## monoclinic Ge2O6Sn in C2
PBEsol results
unit cell volume: 264.0 Å³
number of formula units Z: 2

## MgCd4S3Se2 in Cm
PBE results
unit cell volume: 428.9 Å³
number of formula units Z: 2

## hexagonal Al5Ba3InSr2 in P-6m2
r2SCAN results
unit cell volume (Z = 1): 346.6 Å³

## rhombohedral B2O6SiSr in R-3
r²SCAN+rVV10 results
unit-cell volume (hexagonal axes, 30 atoms): 302.4 Å³
volume per atom: 10.08 Å³

## monoclinic As4Ga5P in P2_1
r²SCAN+rVV10 results
volume of the unit cell: 439.4 Å³
number of atoms in the cell: 20

## monoclinic Lu4MnS7 in Cm
r2SCAN results
unit cell volume: 500.2 Å³
number of formula units Z: 2

## rhombohedral MgPb3S4 in R-3m
PET-MAD-S 1.6 (machine-learned potential) results
unit-cell volume (hexagonal axes, Z = 3): 585.9 Å³
volume per atom: 24.41 Å³

## tetragonal MgRb2S4Si in I-42m
HSE06 results
volume of the conventional unit cell (Z = 2): 414.5 Å³

## orthorhombic CdHgS4Zn2 in Fmm2
Stillinger-Weber (force field) results
cell volume: 711.5 Å³
number of formula units Z: 4

## tetragonal GeLa4S2Si in I-4m2
r²SCAN+SOC results
unit cell volume: 452.5 Å³
number of formula units Z: 2

## orthorhombic O4SiSn in Cmmm
LDA results
cell volume V: 117.0 Å³
number of formula units Z: 2
volume per atom: 9.749 Å³

## monoclinic Br6K3Rh in P2_1/c
r2SCAN results
unit cell volume (20 atoms): 647.8 Å³

## hexagonal Co4FeNi3 in P-6m2
PBEsol results
cell volume V (8 atoms): 83.40 Å³
volume per atom: 10.42 Å³

## rhombohedral F3InO3Tl2W in R3
LDA results
unit cell volume (hexagonal axes, 30 atoms): 524.3 Å³

## orthorhombic GaIn3PSb3 in Amm2
MACE-MPA-0 (machine-learned potential) results
unit cell volume: 516.2 Å³
number of formula units Z: 2

## hexagonal FePPd in P-62m
r2SCAN results
cell volume V (9 atoms): 123.8 Å³
volume per atom: 13.75 Å³

## monoclinic Cd3Cl3P in Pm
vdW-DF3-opt2 results
unit-cell volume (7 atoms): 198.0 Å³

## orthorhombic Al2GaPSb2 in Imm2
r2SCAN results
cell volume (12 atoms): 312.9 Å³

## PuZn2Al2 in I4/mmm
PBE results
unit cell volume: 189.7 Å³
number of formula units Z: 2

## CaAg6Al6 in Immm
r2SCAN results
volume of the conventional unit cell: 456.3 Å³
number of atoms in the cell: 26

## Sn4CGe3 in Amm2
LDA results
volume of the unit cell: 382.8 Å³
number of atoms in the cell: 16

## antifluorite Li2Te in Fm-3m
HSEsol results
cell volume V: 267.5 Å³
number of formula units Z: 4

## β′-AgMg
PET-OMat-S (machine-learned potential) results
cell volume V: 37.06 Å³
number of atoms in the cell: 2
volume per atom: 18.53 Å³

## cubic Eu in Im-3m
PBE0 results
volume of the conventional unit cell: 98.92 Å³
number of atoms in the cell: 2